- orthorhombic LaIrAl<sub>4</sub> in Pmma: DFT (r2SCAN) field gradient Vzz (La) 7.90 ×10²¹ V/m², field gradient's asymmetry (La) 0.78, quadrupole coupling size (La) 39.3 MHz, highest NQR line (La) 7.89 MHz
- BaGa2Ge2 in Cmcm: DFT (r2SCAN) field gradient Vzz (Ba) -2.81 ×10²¹ V/m², field gradient's asymmetry (Ba) 0.39, quadrupole coupling size (Ba) 16.0 MHz, highest NQR line (Ba) 8.22 MHz, field gradient Vzz (Ga) 3.27 ×10²¹ V/m², field gradient's asymmetry (Ga) 0.78